Computed values

A free-standing 2D crystal of Bi1 H1 O6 Se2 (Cc) (layer number N = 1) was studied in HSE06+D3 (remark: doubtful), where its surface electron affinity χ equals 1.82 eV.
The (001) face of Ga1 La3 O1 S5 (Pnma) (S termination above GaS, from the bulk band edges) was studied in hybrid DFT (HSE06), where its surface electron affinity χ equals 4.69 eV.
The (100) face of Cu1 Fe4 Ni1 O8 (C2/m) (a half-occupied layer of Fe2O2 termination above O, from the bulk band edges) was studied in r2SCAN+U, where its surface electron affinity χ equals 6.36 eV.
Within hybrid DFT (HSE06), the (10-11) face of potassium hexahydroxyplumbate (R-3) (H termination above O, from the bulk band edges) is found to have a surface electron affinity χ of 3.06 eV.
Within DFT (r2SCAN), the (001) face of Ba1 O4 Sr2 Zn1 (Cmcm) (a half-occupied layer of BaZnO termination above O, from the bulk band edges) is found to have a surface electron affinity χ of 1.00 eV.
The (100) surface of cotunnite-type PbBr2 (Pnma) (ending in Br over Br and Pb, from the bulk band edges) was studied in r2SCAN+rVV10, where its surface electron affinity χ equals 3.82 eV.
The (100) surface of BaSrMgSbP (Cmc21) (ending in BaSrMgSbP over BaSrMgSbP, from the bulk band edges) was studied in r2SCAN+rVV10, where its surface electron affinity χ equals 2.47 eV.
The (010) surface of Sr2SiO4 (P21/m) (14.2 Å film) was studied in DFT (r2SCAN), where its surface electron affinity χ equals 1.49 eV.
The (001) face of Ga2 Se1 Si1 (I-42d) (a half-occupied layer of Ga termination above SiSe, from the bulk band edges) was studied in hybrid DFT (HSE06), where its surface electron affinity χ equals 3.42 eV.
The (001) face of Ba1 C1 I1 N1 O1 (Pnma) (thickness t = 11.8 Å) was studied in DFT (r2SCAN), where its surface electron affinity χ equals 1.26 eV.
The (20-1) face of Sn2 Te5 (C2/m) (Te termination above Te and Sn, from the bulk band edges) was studied in hybrid DFT (HSE06), where its surface electron affinity χ equals 4.38 eV.
The (0001) face of ditin trioxide (R-3) (Sn termination above 3 O, from the bulk band edges) was studied in hybrid DFT (HSE06), where its surface electron affinity χ equals 2.27 eV.
Within DFT (r2SCAN), the (010) face of Ca2 La1 O6 Ru1 (Pc) (O termination above O and CaO, from the bulk band edges) is found to have a surface electron affinity χ of 4.01 eV.
The (113) face of Ag2 Cd1 Se2 Si1 Te2 (Fmm2) (Ag termination above Se, from the bulk band edges) was studied in hybrid DFT (HSE06), where its surface electron affinity χ equals 4.55 eV.
The (001) face of Br1 Re3 S4 (P21/c) (Br termination above S, ReS2 and 2 Re, from the bulk band edges) was studied in hybrid DFT (HSE06), where its surface electron affinity χ equals 4.74 eV.
Within hybrid DFT (HSE06), the (001) face of Cl13 Mo6 Na1 (P-1) (Cl termination above Na, from the bulk band edges) is found to have a surface electron affinity χ of 3.07 eV.